Simulation summary

r2SCAN predicts that VPdS2 (space group P-6m2, No. 187) has a resistivity times mean free path, ρλ (in the basal plane) of 15.37 10⁻¹⁶ Ω m² and a resistivity times mean free path, ρλ (along c) of 21.78 10⁻¹⁶ Ω m².

r2SCAN predicts that Ti2Au (space group I4/mmm, No. 139) has a resistivity times mean free path, ρλ (in the basal plane) of 18.99 10⁻¹⁶ Ω m² and a resistivity times mean free path, ρλ (along c) of 16.20 10⁻¹⁶ Ω m².

PBEsol predicts that Mo2C (space group P-3m1, No. 164) has a resistivity times mean free path, ρλ (in the basal plane) of 8.873 10⁻¹⁶ Ω m² and a resistivity times mean free path, ρλ (along c) of 6.158 10⁻¹⁶ Ω m².